Computed values

According to r2SCAN with HSE06 band edges, a nitrogen-for-oxygen substitution (N_O) in beta-Sr2SiO4 in P21/c, #14 (atomic position 4e: 0.29, 0.0, 0.57) has a transition level below conduction band (+3/+2) of 5.88 eV, a transition level above valence band (+2/+1) of 1.10 eV, a transition level below conduction band (+2/+1) of 5.24 eV, a transition level above valence band (+1/0) of 1.93 eV and a transition level below conduction band (+1/0) of 4.41 eV.
According to r2SCAN with HSE06 band edges, a titanium interstitial (Ti_i) in TiGeO4 in Cmmm, #65 (remark: further charges may be stable) has a transition level below conduction band (+4/+3) of 0.24 eV.
At the HSE06 level, a vacancy on the scandium sublattice (V_Sc) in double perovskite ScSr2SbO6 in P21/c, #14 shows a transition level below conduction band (+3/+1) of 4.74 eV.
According to r2SCAN with HSE06 band edges, an aluminum-for-zinc substitution (Al_Zn) in ordered ZnSe0.25S0.75 in R3m, #160 (Wyckoff site 3a, x = 0, y = 0, z = 0) has a transition level below conduction band (+1/0) of 0.03 eV.
According to r2SCAN with HSE06 band edges, an oxygen interstitial (O_i) in orthorhombic TiY2O5 in Pnma, #62 (remark: further charges may be stable) has a transition level below conduction band (+1/0) of 5.00 eV, a transition level above valence band (0/-2) of 2.46 eV and a transition level below conduction band (0/-2) of 2.73 eV.
According to HSE06, a magnesium-for-indium substitution (Mg_In) in double perovskite InBa2SbO6 (remark: further charges may be stable) has a transition level below conduction band (+1/-1) of 2.11 eV.
At the DD-RSH-CAM level, F on O's site in anatase TiO2 in I41/amd (remark: further charges may be stable) shows a transition level below conduction band (+1/0) of 0.00 eV.
According to r2SCAN with HSE06 band edges, a nitrogen-for-oxygen substitution (N_O) in strontium gallium oxide SrGa2O4 in P21/c, #14 (atomic position 4e: 0.15, 0.24, 0.08) has a transition level below conduction band (+3/+2) of 4.58 eV, a transition level above valence band (0/-1) of 2.99 eV and a transition level below conduction band (0/-1) of 1.95 eV.
According to r2SCAN with HSE06 band edges, a nitrogen interstitial (N_i) in yttrium scandium nitride YSc5N6 in C2/m, #12 (remark: further charges may be stable) has a transition level below conduction band (+2/+1) of 0.88 eV, a transition level above valence band (+1/-1) of 0.45 eV and a transition level below conduction band (+1/-1) of 0.50 eV.
At the HSE06 level, a palladium-for-silicon substitution (Pd_Si) in a-Si0.4N0.4O0.2 (site-to-site average) (remark: this method failed its lab check in oxides; a learned potential made the glass) shows a transition level below conduction band (+1/0) of 4.24 eV, a transition level above valence band (0/-1) of 1.34 eV, a transition level below conduction band (0/-1) of 3.35 eV, a transition level above valence band (-1/-2) of 2.13 eV and a transition level below conduction band (-1/-2) of 2.55 eV.
According to HSE06, a vacancy on the tin sublattice (V_Sn) in barium titanium tin oxide Ba2TiSnO6 in Fm-3m, #225 has a transition level below conduction band (+2/+1) of 3.79 eV.
According to DD-RSH-CAM, Mg vacancy in Mg2Cd2Te3Se in C2 (remark: further charges may be stable) has a transition level below conduction band (+3/+2) of 2.70 eV, a transition level above valence band (+2/0) of 0.76 eV, a transition level below conduction band (+2/0) of 2.11 eV, a transition level above valence band (0/-1) of 1.24 eV and a transition level below conduction band (0/-1) of 1.64 eV.
At the r2SCAN with HSE06 band edges level, a nickel-for-scandium substitution (Ni_Sc) in yttrium scandium oxide Y3ScO6 in Cmc21, #36 shows a transition level below conduction band (+3/+2) of 5.38 eV, a transition level above valence band (+2/+1) of 0.43 eV, a transition level below conduction band (+2/+1) of 4.96 eV, a transition level above valence band (+1/0) of 0.96 eV and a transition level below conduction band (+1/0) of 4.43 eV.
According to r2SCAN with HSE06 band edges, a gadolinium-for-zirconium substitution (Gd_Zr) in ordered Hf0.5Zr0.5O2 in P-4m2, #115 (remark: further charges may be stable; 4f levels left out) has a transition level below conduction band (+1/-1) of 5.00 eV.